First-principles data

r²SCAN+U run on Cs2F5FeKO (I4mm) finished: valence-band separation Ev1 − Ev2 within the VBM spin channel = 0.00 eV
r²SCAN+U run on Cr10Ni3O18 (P-3) finished: valence-band separation Ev1 − Ev2 within the VBM spin channel = 0.00 eV
r²SCAN+rVV10 run on Cl8Rb3Tl4 (C2/m) finished: valence-band separation Ev1 − Ev2 within the VBM spin channel = 0.37 eV
r²SCAN+U run on CeCl8Li2Pu (P2/m) finished: valence-band separation Ev1 − Ev2 within the VBM spin channel = 0.12 eV, energy spacing ΔE between the α- and β-spin valence-band tops = 1.99 eV
r²SCAN+U run on Fe2HNaO8P2 (P-1) finished: valence-band separation Ev1 − Ev2 within the VBM spin channel = 0.00 eV, energy spacing ΔE between the α- and β-spin valence-band tops = 0.11 eV
r²SCAN+rVV10 run on AgCs2I6Pu (C2/m) finished: valence-band separation Ev1 − Ev2 within the VBM spin channel = 0.04 eV, energy spacing ΔE between the α- and β-spin valence-band tops = 0.45 eV
r²SCAN+rVV10 run on ordered Cs1.5K0.5NpTe3 (C2/m) finished: valence-band separation Ev1 − Ev2 within the VBM spin channel = 0.05 eV
r2SCAN run on AlCaGdO4 (I4mm) finished: valence-band separation Ev1 − Ev2 within the VBM spin channel = 0.11 eV
r²SCAN+rVV10 run on AgBr6KTl (C2) finished: valence-band separation Ev1 − Ev2 within the VBM spin channel = 0.29 eV
r2SCAN run on Na4NpS5 (I4/m) finished: valence-band separation Ev1 − Ev2 within the VBM spin channel = 0.08 eV
r²SCAN+rVV10 run on CsFe2Se3 (Cmcm) finished: valence-band separation Ev1 − Ev2 within the VBM spin channel = 0.00 eV
r²SCAN+U run on Mn2O7Si2 (C2/m) finished: valence-band separation Ev1 − Ev2 within the VBM spin channel = 0.11 eV
r²SCAN+rVV10 run on CeTe3Y (Cmcm) finished: valence-band separation Ev1 − Ev2 within the VBM spin channel = 0.07 eV
r²SCAN+U run on FeTi3V2(PO4)6 (R3) finished: valence-band separation Ev1 − Ev2 within the VBM spin channel = 2.57 eV, energy spacing ΔE between the α- and β-spin valence-band tops = 0.36 eV
r²SCAN+U run on FeO6V2 (C2/m) finished: valence-band separation Ev1 − Ev2 within the VBM spin channel = 0.83 eV
r²SCAN+U run on AgCoF4 (C2/m) finished: valence-band separation Ev1 − Ev2 within the VBM spin channel = 0.00 eV